Simulation summary

With r2SCAN meta-GGA, we obtain for Mn3YB2 (space group P6/mmm, hexagonal) a ⟨q_Bader⟩(Y) of 1.58 e, a ⟨q_Bader⟩(Mn) of 0.21 e and a ⟨q_Bader⟩(B) of -1.10 e.

Calculations on Co3V2O8 (space group Cmc21) with r²SCAN+U yield a hole effective density of states (Nv) at room temperature of 7.5e+19 cm^-3, a separation of the two highest valence bands in the VBM spin channel of 0.01 eV and an absolute energy difference between the majority- and minority-spin VBMs of 0.08 eV.

With r²SCAN with HSE06 band edges, we obtain for a lithium dopant on a magnesium site in CdMgO2 (space group R-3m, rhombohedral) (optimal growth conditions for forming the defect) a defect formation enthalpy with the Fermi energy at midgap of 0.63 eV.

With r²SCAN+rVV10, we obtain for a random mixed crystal of Pt0.65Mo0.35Se2 (space group P-3m1, trigonal) a mixing enthalpy of 27.3 meV per atom, an alloy interaction parameter of 0.360 eV per shared site, a spin magnetisation per atom of 0.00 μB/atom, a crystallographic density Dx of 8.04 g cm⁻³ and a (V − V_Vegard)/V_Vegard of 3.6 %.

With r2SCAN meta-GGA, we obtain for SrHClF2 (space group P21/m, monoclinic) an electron effective mass at 6° from the normal to the bc plane of 0.51 m₀ and an electron effective mass perpendicular to that direction of 0.48 m₀.

Calculations on positive charge carriers (holes) in chalcopyrite SnBeP2 with r²SCAN + SOC yield a maximum PF/τ at room temperature of 12 ×10¹⁰ W/(m K² s), a maximum PF/τ at 600 K of 38 ×10¹⁰ W/(m K² s) and a maximum PF/τ at 900 K of 70 ×10¹⁰ W/(m K² s).

Calculations on a (123)-oriented CuYF4 surface (space group I41/a, tetragonal) with r2SCAN meta-GGA (remark: perhaps lowered by a distortion) yield a specific surface energy of 0.4 J m-2.

With r²SCAN+rVV10, we obtain for CaAgK2Cl5 (space group Cmc21, orthorhombic) an electron m* (∥ a) of 0.43 m₀, a me* along c of 0.46 m₀ and an electron effective mass along the b axis of 0.60 m₀.

With r2SCAN meta-GGA, we obtain for In5RuCa (space group P4/mmm, tetragonal) a Ca-3d N(EF) per eV per Ca atom of 0.40, a Ru-4d N(EF) per eV per Ru atom of 0.96, an In-5s N(EF) per eV per In atom of 0.065 and an In-5p N(EF) per eV per In atom of 0.28.

With r2SCAN meta-GGA, we obtain for GaCd2NaS4 (space group I-42m, tetragonal) a calculated minimum vertical gap between the valence and conduction bands of 2.21 eV.

Calculations on a (110)-oriented α-manganese orthosilicate surface (top layer 2 O, then SiO) with r²SCAN+U yield an ESS − EV (filled surface states) of 0.79 eV, an empty surface state depth below EC of 0.41 eV and a mean of the two principal surface stresses (tension positive) of -0.1 N/m.

With r2SCAN meta-GGA, we obtain for Sn2FeLa2 (space group C2/m, monoclinic) a main component Vzz of the EFG tensor at Fe of 2.31 ×10²¹ V/m² and a Fe-site field-gradient asymmetry parameter of 0.32.

With r²SCAN with HSE06 band edges, we obtain for a fluorine dopant on an oxygen site in ZrSi2O6 (space group C2/c, monoclinic) (8f position, fractional coordinates 0.14, 0.26, 0.21, synthesis conditions most favouring the defect) (remark: further charges may be stable) a defect formation enthalpy with the Fermi energy at midgap of -0.25 eV.

Calculations on Na2GeOS2 (space group Cmc21) with r2SCAN meta-GGA yield a heat of formation of -1.3 eV atom⁻¹.

Calculations on a (110)-oriented SnPtTe surface (space group P213, cubic) (top layer a half-occupied layer of Te, then Pt2SnTe, from the bulk band edges) with HSE06 hybrid DFT yield a VBM depth below vacuum of 5.1 eV.

Calculations on a vertical InSe/MoSi2N4 heterostructure of monolayers with r²SCAN+rVV10 yield an interlayer binding energy of 15.45 meV Å⁻², an interlayer distance d of 3.382 Å and an interface dipole barrier of 0.119 eV.

Calculations on CrInZnSe4 (space group Imma, orthorhombic) with r2SCAN meta-GGA yield an average QTAIM atomic volume of Zn of 15.6 Å³, an average QTAIM atomic volume of In of 16.0 Å³, an average QTAIM atomic volume of Cr of 11.0 Å³ and an average QTAIM atomic volume of Se of 29.4 Å³.

With PBEsol+DMFT, we obtain for Co13Ti3 (space group P-6m2, hexagonal) a largest long-lived d-shell local moment in the paramagnetic state of 0.628 μ_B, a largest equal-time local magnetic moment of any d shell of 1.615 μ_B and a mass enhancement m*/m of 1.856.

With HSE06 hybrid DFT, we obtain for PbSn5O12 (space group Cmmm) a calculated band gap of 2.2 eV.

Calculations on Ba3Se2Te (space group P-3m1, trigonal) with DFT-LDA yield a Debye characteristic temperature from elastic data of 205.0 K.

Calculations on the lanthanum vacancy in SnLa2S5 (space group Pbam, orthorhombic) (optimal growth conditions for forming the defect) with r²SCAN with HSE06 band edges yield a defect formation enthalpy with the Fermi energy at midgap of 1.43 eV.

With r²SCAN+rVV10, we obtain for a (10-1)-oriented PtLa4Te2S surface (space group P2/m, monoclinic) (top layer La, then PtTe and, on the other side, top layer La2TeS, then La) an average surface energy of 0.74 J m-2 and a mean tensile surface stress τ (in-plane average) of 0.9 N/m.

Calculations on a random mixed crystal of Zn0.25Cd0.75Te (space group P63mc, hexagonal) with r²SCAN+rVV10 yield a heat of formation of -0.5 eV atom⁻¹.

With r²SCAN+rVV10, we obtain for amorphous SiO1.58N0.28 (remark: a learned potential made the glass) a vibrational specific heat (harmonic, T = 500 K) of 0.967 J/(g K) and a vibrational specific heat (harmonic, T = 600 K) of 1.03 J/(g K).

Calculations on GaPt5Ti6 (space group C2/m, monoclinic) with r2SCAN meta-GGA yield a shortest Ti–Pt bond length of 2.77 Å and a shortest Ti–Ga bond length of 2.79 Å.

Calculations on the (100) surface of Mn3Ga2Al (space group Cmmm) (7.6 Å film) with PBEsol+DMFT yield a largest long-lived d-shell local moment in the paramagnetic state of 3.458 μ_B and a largest equal-time local magnetic moment of any d shell of 3.611 μ_B.

With HSE06 hybrid DFT, we obtain for neutral indium on the strontium site (5-fold site) in SnIn5Sr3Ba2 (space group P-6m2, hexagonal) (33-atom supercell) a D(E) averaged from about 0.4 eV below to about 0.4 eV above EF of 0.375 states/eV per atom.

Calculations on Ba12P6N (space group R-3) with r²SCAN+rVV10 yield a Ba 5p PDOS per atom integrated over occupied states of 6.0, a normalized first moment of the occupied Ba 5p projected density of states about EF of -14.26 eV, a P 3p PDOS per atom integrated over occupied states of 4.8, a normalized first moment of the occupied P 3p projected density of states about EF of -2.10 eV, a N 2p PDOS per atom integrated over occupied states of 4.8 and a normalized first moment of the occupied N 2p projected density of states about EF of -1.95 eV.

Calculations on BaHfSe3 (space group Cmcm) with r²SCAN+rVV10 yield a main component Vzz of the EFG tensor at Ba of -5.20 ×10²¹ V/m², a Ba-site field-gradient asymmetry parameter of 0.94, an unsigned quadrupole coupling constant (QCC) of Ba of 29.7 MHz, a maximum barium nuclear quadrupole resonance (NQR) frequency of 16.9 MHz, a main component Vzz of the EFG tensor at Hf of -8.68 ×10²¹ V/m² and a Hf-site field-gradient asymmetry parameter of 0.63.

With r²SCAN+rVV10, we obtain for Cs2Pb2S3 (space group P21/c) an E_above_hull of 10 meV per atom, a cohesive energy (E_coh) of 3.39 eV atom⁻¹, a crystallographic density Dx of 5.24 g cm⁻³ and a SOC-corrected formation energy of -0.917 eV atom⁻¹.

With r2SCAN meta-GGA, we obtain for AlIn2O4 (space group P63/mmc, hexagonal) a crystallographic density Dx of 6.40 g cm⁻³, a signed distance to the hull of all other phases (positive above) of 325 meV per atom, a cohesive energy (E_coh) of 4.78 eV atom⁻¹ and a total density of states (TDOS) at EF of 0.19 per eV per atom.

With r²SCAN+U, we obtain for MnSr2AsO6 (space group I4/m, tetragonal) (at a temperature of 300 K) a frequency at which the normalised accumulated lattice thermal conductivity reaches 50% of 82 cm⁻¹ and a frequency at which the normalised accumulated lattice thermal conductivity reaches 90% of 235 cm⁻¹.